Calculated properties

r2SCAN+rVV10 gives Rb2WSe4 (space group Pnma) an energy above hull of 0.0 meV/atom, a cohesive energy of 3.96 eV/atom, a density of 4.83 g/cm³ and a formation energy with spin-orbit coupling of -0.975 eV/atom.

DFT-r2SCAN gives a (11-3)-oriented ZrNi3Si2 surface (space group C2/m) an adsorption energy of whole H2S in r2SCAN of -0.97 eV.

r2SCAN+rVV10 gives C7H6MnN4O2 (space group P2_1/c) a Neel temperature of 69 K, a mean field temperature of 170 K, a Curie Weiss temperature of -170 K, a magnon bandwidth of 18 meV and a fastest magnon speed of 9.0 km/s.

DFT-r2SCAN predicts that amorphous Zr67N33 (remark: a learned potential made the glass; some cells are partly ordered) has a Kubo-Greenwood resistivity at 300 K of 237 μΩ cm.

r2SCAN+SOC gives K2PdHgH6 (space group Fm-3m) a valence spin splitting of 0.00 meV, a valence spin splitting coefficient α of 0.00 eV Å, a conduction spin splitting of 0.00 meV and a conduction spin splitting coefficient α of 0.00 eV Å.

DFT-HSE06 gives LaPrO2Te (space group I4mm) (remark: 4f levels left out) a theoretical least direct gap of 3.00 eV, a theoretical band gap with spin-orbit coupling of 2.39 eV and a theoretical least direct gap with spin-orbit coupling of 2.74 eV.

DFT-r2SCAN predicts that YbH2P2O7 (space group C2/c) has an electrons per atom (filled shells, Yb 5d) of 0.7, a band centre from the Fermi level (filled shells, Yb 5d) of -8.83 eV, an electrons per atom (filled shells, Yb 4f) of 14, an electrons per atom (filled shells, H 1s) of 0.1 and a band centre from the Fermi level (filled shells, H 1s) of -10.00 eV.

rev-vdW-DF2+SOC gives Ge2MnTe4 (space group C2/m) a magnetic moment of 0.51 μB/atom.

DFT-r2SCAN gives the (100) surface of Ni3GeS4 (space group C2) (ending in NiGe over S) a work function of 4.49 eV.

DFT-r2SCAN gives CaMgSn (space group Pnma) an interband ε2 (0.5 eV) of 0.75, an interband ε2 (0.75 eV) of 0.82, an interband ε2 (1 eV) of 1.3, an interband ε2 (1.25 eV) of 3.8, an interband ε2 (1.5 eV) of 11 and an interband ε2 (2 eV) of 26.

r2SCAN+rVV10 with HSE06 band edges gives Cmcm SnSe(010) on F-43m SiC(110) a valence offset (film less substrate) of 1.06 eV and a conduction offset (film less substrate) of -0.678 eV.

r2SCAN+U gives BiCrTaO6 (space group Cmm2) a formation energy of -2.25 eV/atom.

r2SCAN+U+rVV10 predicts that K2Fe2O(C2O4)2Cl2·4H2O (space group Fdd2) has a mean Bader basin volume (K) of 19.6 Å³, a mean Bader basin volume (Fe) of 8.2 Å³, a mean Bader basin volume (H) of 2.3 Å³, a mean Bader basin volume (C) of 5.0 Å³, a mean Bader basin volume (O) of 16.9 Å³ and a mean Bader basin volume (Cl) of 29.5 Å³.

r2SCAN+rVV10 gives CdIrCl6 (space group C2) a theoretical band gap of 0.00 eV.

DFT-r2SCAN predicts that Mg2HF3 (space group Amm2) has an electron mass (along a) of 0.36 m_e, an electron mass (along b) of 1.0 m_e and an electron mass (along c) of 1.2 m_e.

DFT-r2SCAN predicts that Zr2PtCo3Si4 (space group P-4m2) has a lattice constant a of 3.837 Å, a lattice constant c of 9.441 Å, a density of 7.965 g/cm³, a mean distance to the nearest neighbour of 2.374 Å and a mean distance from Si to its 4 nearest neighbours of 2.280 Å.

r2SCAN with HSE06 band edges predicts that a TaIr contact to AlGaN2 (0001) (remark: this method failed its lab check) has an electron barrier of 1.65 eV and a hole barrier of 2.54 eV.

r2SCAN+rVV10 predicts that InGa2Se4 (space group P-42m) has a mean interband ε2 from 800 to 2500 nm of 2.1.

r2SCAN+rVV10 predicts that CrZn3P4 (space group P21/c) has a density of 4.53 g/cm³, an energy above competing phases of 158 meV/atom, a cohesive energy of 3.07 eV/atom and a states at Fermi level of 0.10 per eV per atom.

DFT-r2SCAN predicts that Sr6IrZn2 (space group P2_1/c) has a magnetisation of 0.011 T and a spin polarisation at Fermi level of -3 %.

r2SCAN+rVV10 gives Zn2(O2)F4 (space group C2/m) a quadrupole coupling size (O) of 8.84 MHz and a highest NQR line (O) of 2.65 MHz.

DFT-r2SCAN gives Mo72Ni16Nb12 metallic glass (at.%) (remark: a learned potential made the glass; some cells are partly ordered; this method failed its lab check) a total thermal conductivity at 300 K of 7.41 W/(m K), an electronic thermal conductivity at 300 K of 6.57 W/(m K) and a vibrational thermal conductivity at 300 K of 0.83 W/(m K).

DFT-r2SCAN gives ScMnSi (space group P4/nmm) a permittivity at 633 nm (ε1) of 3.1 and a permittivity at 633 nm (ε2) of 17.

r2SCAN+rVV10 predicts that La6SnAs4 (space group Cmcm) has a states at the Fermi level per eV per atom of its element (La 5d) of 0.46, a states at the Fermi level per eV per atom of its element (La 4f) of 0.038, a states at the Fermi level per eV per atom of its element (Sn 5s) of 0.003, a states at the Fermi level per eV per atom of its element (Sn 5p) of 0.22, a states at the Fermi level per eV per atom of its element (As 4s) of 0.002 and a states at the Fermi level per eV per atom of its element (As 4p) of 0.047.

DFT-r2SCAN gives Ag3Sn2Ge3P6 (space group I-43m) a static dielectric constant of 23.8.

DFT-HSE06 gives KEu(SO4)2 (space group P-3m1) a theoretical band gap of 2.84 eV.

DFT-r2SCAN predicts that half-Heusler TiIrAs (at 4 GPa) has a volume of 16.8 Å³/atom.

rVV10 gives HfSi2 (space group P6_222) a density of states within about 0.2 eV of the Fermi level of 0.366 states/eV per atom.

DFT-r2SCAN predicts that Sr2BiPuO6 (space group C2/m) has a hole mass (at 8° from c) of 4.6 m_e, a hole mass (along b) of 8.7 m_e and a hole mass (at 8° from the normal to the bc plane) of 10 m_e.

DFT-r2SCAN predicts that K8ThMo6O24 (space group P-1) has a formation energy of -2.42 eV/atom.

DFT-r2SCAN predicts that cation-ordered orthorhombic ZnTiN2 has a largest shear thickness coupling k2 of 2.5 %, a largest clamped film e31f of 0.78 C/m² and a largest harvesting figure of 4.1 GPa.

r2SCAN+rVV10 gives BaAg2SnSe2S2 (space group C2) a field gradient Vzz (Ba) of -2.30 ×10²¹ V/m², a field gradient's asymmetry (Ba) of 0.64, a quadrupole coupling size (Ba) of 13.1 MHz, a highest NQR line (Ba) of 6.99 MHz, a field gradient Vzz (Sn) of -2.00 ×10²¹ V/m² and a field gradient's asymmetry (Sn) of 0.36.